* Fm-3m InTe(100) on C2/m Al2O3(100): r²SCAN+rVV10 (remark: this method failed a lab check: work of separation) interfacial work of separation 0.318 J/m2
* rhombohedral KLaO2(10-14)/monoclinic SrAl4O7(110) stack: r²SCAN+rVV10 interfacial work of separation 1.76 J/m2, shortest interatomic distance across the interface 1.75 angstrom, interface dipole barrier -1.27 eV
* F-43m YNiSb(110) on P42/nmc ZrO2(100): r²SCAN+rVV10 interfacial work of separation 1.46 J/m2, shortest interatomic distance across the interface 1.94 angstrom, interface dipole barrier 0.74 eV
* chalcopyrite-type ZnSnSb2(100)/orthorhombic Zn2SnO4(001) [spinel (100)] stack: r²SCAN+rVV10 interfacial work of separation 0.495 J/m2, shortest interatomic distance across the interface 2.04 angstrom, interface dipole barrier 0.279 eV
* tetragonal MgF2(101)/hexagonal MoSe2(0001) stack: r²SCAN+rVV10 interfacial work of separation 0.28 J/m2, shortest interatomic distance across the interface 3.08 angstrom, interface dipole barrier 0.04 eV
* delafossite PtCoO2(0001)/D8m W5Si3(110) stack: r²SCAN+rVV10 interfacial work of separation 6.65 J/m2, shortest interatomic distance across the interface 2.45 angstrom, ΔΦ (film relative to the substrate) 0.673 eV
* C49 ZrSi2(021)/hexagonal YGa2(11-20) stack: r²SCAN+rVV10 interfacial work of separation 2.24 J/m2, shortest interatomic distance across the interface 2.35 angstrom, ΔΦ (film relative to the substrate) 0.482 eV
* α-Ti2Se(100)/rhombohedral BaTiF6(10-10) stack: r²SCAN+rVV10 (remark: this method failed a lab check: work of separation) interfacial work of separation 0.96 J/m2
* I4/mmm Mn2Au(001) on Fm-3m LaMg3(100): r²SCAN+rVV10 interfacial work of separation 2.88 J/m2, shortest interatomic distance across the interface 2.74 angstrom, ΔΦ (film relative to the substrate) 1.24 eV
* rhombohedral BaNiF6(11-20)/hexagonal Sc2O2S(0001) stack: r²SCAN+rVV10 interfacial work of separation 0.64 J/m2, shortest interatomic distance across the interface 2.06 angstrom, interface dipole barrier 1.20 eV
* cubic GaP(110)/cubic Cu3NbS4(110) stack: r²SCAN+rVV10 interfacial work of separation 0.759 J/m2, shortest interatomic distance across the interface 2.21 angstrom, interface dipole barrier -1.28 eV
* pyrochlore Bi2Ir2O7(111)/ε-GaSe(0001) stack: r²SCAN+rVV10 (remark: this method failed a lab check: work of separation) interfacial work of separation 0.79 J/m2
* CaF2-type NiSi2(111)/rhombohedral InGaZnO4(11-20) stack: r²SCAN+rVV10 (remark: this method failed a lab check: work of separation) interfacial work of separation 1.60 J/m2